Computed values

| Formula | Symmetry | Case | Method | Remark | Result |
|---|---|---|---|---|---|
| Mn₂BaSb₂ | I4/mmm, #139 | - | MACE-MPA-0 (machine-learned potential) | not the ground state | softest optical mode frequency at q = 0 (negative if unstable) 51.70 cm^-1 |
| Pd8AgAl2 | Immm | - | r²SCAN | - | formation energy -0.4 eV per atom |
| PdAu12Ag3 | P4/mmm | neutral Ag vacancy (site 1 of 2), 32-atom cell | r²SCAN | - | average outward displacement of the defect's nearest neighbors -0.045 Å; largest host-atom relaxation distance 0.070 Å |
| W2Si3O12 | R-3c | (10-14) surface | r²SCAN | - | surface formation energy 0.8 J/m2 |